Simulation summary

At the AM05 level, TiRu5 (P-62m) shows a unit-cell volume of 81.51 Å³ and a number of formula units Z of 1.

According to r2SCAN, Zn7HgSeTe7 (Pm) has a unit-cell volume of 458.1 Å³ and a number of formula units Z of 1.

At the r²SCAN+rVV10 level, CrSnSe4 (C2/m) shows a unit-cell volume (12 atoms) of 280.4 Å³ and a volume per atom of 23.37 Å³.

According to r²SCAN+rVV10, Mg20Sb13 (P-1) has a unit-cell volume (66 atoms) of 1847 Å³.

According to r2SCAN, ZnCa3RbPAs2 (Pmm2) has a unit-cell volume (8 atoms) of 248.3 Å³.

At the r²SCAN+rVV10 level, C15H12N6O3Zn (P-1) shows a unit-cell volume (Z = 2) of 805.9 Å³.

According to r2SCAN, IrCdRbCl6 (P312) has a unit-cell volume (Z = 1) of 269.4 Å³.

At the EAM (force field) level, Ag (Fm-3m) shows a unit-cell volume (4 atoms) of 68.40 Å³ and a volume per atom of 17.10 Å³.

At the r2SCAN level, Ge2Bi2S5 (Cm) shows a unit-cell volume (Z = 2) of 457.7 Å³.

At the BEEF-vdW level, GaInTe3 (Cmc21) shows a unit-cell volume (20 atoms) of 707.3 Å³.

According to r2SCAN, AlHf2N MAX phase (P63/mmc) has a unit-cell volume (8 atoms) of 125.0 Å³.

According to HSE06+D3, Bi2STeI2 (Pm) has a unit-cell volume (Z = 1) of 225.2 Å³.

At the SCAN level, Hg4SeTe3 (P3m1) shows a unit-cell volume (8 atoms) of 263.7 Å³.

At the optPBE-vdW level, LaO (Fddd) shows a unit-cell volume of 810.0 Å³ and a number of atoms in the cell of 32.

According to r2SCAN, PdNiZr4 (Cmmm) has a unit-cell volume of 231.8 Å³ and a number of atoms in the cell of 12.

According to r2SCAN, Zr2ON2 (C2) has a unit-cell volume of 516.0 Å³, a number of formula units Z of 8 and a volume per atom of 12.90 Å³.